TiMo2AlC2 [P63/mmc] / r2SCAN / plasma energy 3.3 eV / root mean square Fermi speed 0.32 ×10⁶ m/s / coupling weighted logarithmic mean phonon energy 25 meV / coupling weighted root mean square phonon energy 35 meV / lambda times mean square phonon energy 710 meV² / phonon energy below which half of lambda lies 23 meV
monoclinic Zr6C3N2 [C2/m, No. 12] / r2SCAN / shear modulus 144 GPa / Young's modulus 350 GPa / Poisson ratio 0.21 / density 6.65 g/cm³ / hydrostatic bulk modulus 204 GPa / universal anisotropy index 0.00
cubic Li3Pd [Fm-3m, No. 225] / r2SCAN / bulk modulus 38 GPa
LaY3Se4 [P63/mmc] / r2SCAN+rVV10 / interband ε2 (0.5 eV) 95 / interband ε2 (0.75 eV) 31 / interband ε2 (1 eV) 18 / interband ε2 (1.25 eV) 7.0 / interband ε2 (1.5 eV) 4.7 / interband ε2 (2 eV) 2.5
zincite (ZnO) / r2SCAN (remark: signs depend on the cell's orientation) / piezoelectric strain coefficient (d15) -13.3 pC/N / piezoelectric strain coefficient (d31) -5.9 pC/N / piezoelectric strain coefficient (d33) 12.0 pC/N [observed: piezoelectric coefficient d15 = -8.3 pC/N (hexagonal), piezoelectric coefficient d31 = -5 pC/N (303 K), piezoelectric coefficient d33 = 12.4 pC/N (representative bulk value)]
tetragonal KLiMgTe2 [I-4m2, No. 119] / LDA / electron effective mass 0.19 m_e
CoSi2/H-terminated diamond(110) stack / r2SCAN / interface energy 1.36 J/m²
Im-3m Nb(110) on I4/mmm La2O2Te(103) / r2SCAN+rVV10 / shortest distance across 2.13 Å / interface dipole 2.22 eV
orthorhombic CoAsO4 [Imma, No. 74] / r2SCAN+U / formation energy -1.25 eV/atom
monoclinic Sr2Ru3O8 [C2/m, No. 12] / r2SCAN / bulk modulus 127 GPa
tetragonal ZnGa2SiSb4 [I-4, No. 82] / r2SCAN+rVV10 / bulk modulus 58 GPa
trigonal Ti4Sn2CN [P-3m1, No. 164] / r2SCAN (remark: metallic, and in good metals electrons carry most of the heat) / bulk over shear modulus 1.58 / longitudinal sound speed 6.40 km/s / transverse sound speed 3.75 km/s / mean sound speed 4.15 km/s / Debye temperature 505 K / minimum lattice thermal conductivity 1.3 W/(m K)
WAlO4 [Immm] / r2SCAN (remark: doubtful: the cells may differ in a second way, such as a distortion that only some of them made, so their differences needn't come from the stated change) / density of states within about 0.4 eV of the Fermi level 0.321 states/eV per atom
orthorhombic BaSr4Ga2 [Cmmm, No. 65] / r2SCAN / formation energy -0.20 eV/atom
La10GaSi5 [C2] / r2SCAN / electrons per atom (filled shells, Ga 4p) 2.1 / band centre from the Fermi level (filled shells, Ga 4p) -1.46 eV / electrons per atom (filled shells, Si 3p) 2.9 / band centre from the Fermi level (filled shells, Si 3p) -1.99 eV
triclinic RbC2N7O6 (010) surface [P-1, No. 2], top layer O, then O and N, from the bulk band edges / r2SCAN / surface electron affinity 4.66 eV